First-principles data

r2SCAN run on Ca3BiO6 [R-3, no. 148] finished: mean atoms-in-molecules (AIM) charge on Ca = 1.60 e, mean atoms-in-molecules (AIM) charge on Bi = 2.59 e, mean atoms-in-molecules (AIM) charge on O = -1.23 e
r2SCAN run on SrBiO3 [P21/c, no. 14] finished: density ρ = 7.38 g/cm3, energy relative to competing phases = -4 meV per atom, cohesive energy per atom = 4.49 eV/atom
Boltzmann equation in the hybrid HSE06, with Sr's mass set to 137.3 run on SrCu2O2 [I41/amd], temperature: 300, mass of: Sr, mass: 137.3 finished: average κ_L at room temperature (HSE06 BTE, one element's mass modified) = 1.91 W/m·K, κ_L along the highest-κ_L direction with one element's mass modified (BTE, HSE06, 300 K) = 1.94 W/m·K, smallest eigenvalue of κ_lat (HSE06, phonon BTE, T = 300 K, one element's mass altered) = 1.90 W/m·K, κ_ph along the most conductive direction divided by κ_ph along the least conductive at room temperature (Peierls–Boltzmann equation, HSE06, one element's mass artificially changed) = 1.02, isotopically pure κ_lat at room temperature (orientational average, phonon BTE, HSE06, mass substitution on one element) = 1.92 W/m·K, mean relative phonon linewidth at room temperature (BTE, HSE06, one element's mass changed) = 7.61 %
r²SCAN+rVV10 run on Li2Sn(OH)6·2H2O [P21/c, no. 14] finished: E_hull = 0.0 meV per atom, cohesive energy per atom = 3.91 eV/atom, density ρ = 2.75 g/cm3, ΔE_f with SOC = -1.396 eV/atom
PBEsol run on Zr8Sn, (110)-oriented film, about 14 Å thick ({100} on the underlying cubic axes) finished: calculated band-gap energy = 0.00 eV
r2SCAN run on YWN3(001) surface [Cmcm, no. 63], 6.0 Å film finished: surface electron affinity χ = 4.05 eV
SevenNet-l3i5+D3(BJ) (machine-learned potential) run on stannite Cu2CdSiTe4 [I-42m, no. 121], +3% biaxial strain in the (110) plane finished: E(ε) − E(0) = 13.16 meV per atom, half-trace of the in-plane stress tensor (compression negative) = 2.507 GPa
r²SCAN+rVV10 run on NaBaYCl6 [P-31c, no. 163] finished: E_f = -2.65 eV/atom